Computed values

W2Mo (space group Cmmm); PBEsol+DMFT; electronic heat capacity coefficient γ 3.864 mJ/(mol K²)